Simulation summary

formula & space group & case & functional & remark & result \\
\hline
GaPAs (62.5% As) & P6$_3$mc & disordered solid solution & hybrid DFT (HSE06) & - & calculated band gap including spin-orbit coupling 1.60 eV \\
P-31m Ta2N(10-10) on R-3c Ga2O3(01-12) & - & - & r²SCAN+rVV10 & this method failed a lab check: work of separation & separation work 3.06 J m⁻² \\
Mg8RhPd2 & Immm & - & DFT (r2SCAN) & - & Rh 4d PDOS per atom integrated over occupied states 9.0; Rh 4d-band center vs. E$_F$ (occupied states) -1.99 eV; Pd 4d PDOS per atom integrated over occupied states 9.7; Pd 4d-band center vs. E$_F$ (occupied states) -3.27 eV \\
tetragonal ordered ZnGe$_{0.5}$Si$_{0.5}$P$_2$ & I$\bar{4}$ & germanium-on-zinc antisite (Ge$_\text{Zn}$), site 2a: 0 0 0 & r²SCAN with HSE06 band edges & further charges may be stable & 0–0 transition energy for hole capture starting from charge state +1 1.19 eV; relaxation energy for hole capture in charge state +1 0.24 eV; mean phonon energy of the q → q + 1 hole-capture transition with q = +1 38 meV; lower limit of the Huang-Rhys parameter for hole capture at q = +1 6.3; classical hole capture barrier from the configuration coordinate diagram (initial charge +1) 0.94 eV; photoluminescence peak energy for radiative recombination of a valence-band hole with the defect in charge state +1 0.95 eV \\
orthorhombic Ni$_6$GeB$_2$ & Immm & - & DFT (r2SCAN) & - & CIE 1976 lightness 80; CIELAB a* (+ red, − green) 0.00; CIE b* 6; metric chroma C*$_{ab}$ 6 \\
LiMgPdSn-type CoFeVSi & - & - & DFT (r2SCAN) & - & CIE 1976 lightness 83; CIELAB a* (+ red, − green) -3; CIE b* -2; metric chroma C*$_{ab}$ 4 \\
CdInSbSe & R3m & electrons & r²SCAN+SOC & The undoped crystal's own electrons and holes change the coefficient by 10 μV/K or more up to 10¹⁸ per cm³ at 300 K, up to 10¹⁹ at 600 K and up to 10¹⁹ at 900 K, and the second set's often at heavier doping and lower temperature too. Those values hang on the gap, and on giving electrons and holes the same relaxation time. r2SCAN usually makes a gap too narrow. HSE06 gives these bands a gap of 0.18 eV & maximum PF/τ at room temperature 0.80 ×10¹⁰ W/(m K² s); maximum PF/τ at 600 K 2.8 ×10¹⁰ W/(m K² s); maximum PF/τ at 900 K 5.6 ×10¹⁰ W/(m K² s) \\
triclinic TiCa$_4$N$_4$ & P$\bar{1}$ & substitutional cobalt on the titanium site (Co$_\text{Ti}$), in the growth limit that most favours this defect & r²SCAN with HSE06 band edges & - & E$_{form}$ at the VBM (q = +3) -0.02 eV; E$_{form}$ at the VBM (q = +2) -0.05 eV; E$_{form}$ at the VBM (q = +1) 0.35 eV; E$_{form}$ at the VBM (q = 0) 1.42 eV; E$_{form}$ at the VBM (q = -1) 3.13 eV; E$_{form}$ at the VBM (q = -2) 5.51 eV \\
tetragonal MgGeAs$_2$ & I$\bar{4}$2d & magnesium vacancy defect (Vac$_\text{Mg}$), in the growth limit that most favours this defect & r²SCAN with HSE06 band edges & - & energy of defect formation with the Fermi level at the gap centre 1.57 eV \\
orthorhombic YGe$_3$ & Cmcm & - & DFT (r2SCAN) & - & √⟨u²⟩ per Cartesian component for Y at 0 K 0.037 Å; √⟨u²⟩ per Cartesian component for Ge at 0 K 0.044 Å \\
orthorhombic IrNi$_4$Mn & Cmmm & - & DFT (r2SCAN) & - & atomic volume 11.7 Å3/atom \\
AlN(11$\bar{2}$0) grown on Ti(10$\bar{1}$0), which rearranged & - & - & r²SCAN+rVV10 & this method missed its lab check & normal component of the film's electronic dielectric tensor 4.19 \\
monoclinic TmTbSi$_2$O$_7$ & C2 & - & DFT (r2SCAN) & - & effective mass m$_n$* for electrons 17° away from [10$\bar{1}$] 0.49 mₑ; effective mass m$_n$* for electrons 4° away from [101] 0.53 mₑ; effective electron mass in the b direction 0.57 mₑ \\
SrLa2O4 & Fd-3m & - & DFT (r2SCAN) & - & V$_{zz}$(Sr) 0.00 ×10²¹ V/m²; V$_{zz}$(La) -11.7 ×10²¹ V/m²; La-site field-gradient asymmetry parameter 0.00; magnitude of C$_Q$(La) 58.2 MHz; highest La NQR frequency 12.5 MHz; V$_{zz}$(O) 0.28 ×10²¹ V/m² \\
tetragonal AuRh$_2$Nb$_3$ & P4/mmm & - & DFT (r2SCAN) & - & DOS at the Fermi level 0.85 per eV per atom \\
orthorhombic InYBa$_2$Te$_5$ & Cmc2$_1$ & n-type carriers & HSE06+SOC & - & S (900 K, doping 1e+18 cm⁻³) -524 μV K⁻¹; S (900 K, doping 1e+19 cm⁻³) -329 μV K⁻¹; S (900 K, doping 1e+20 cm⁻³) -150 μV K⁻¹ \\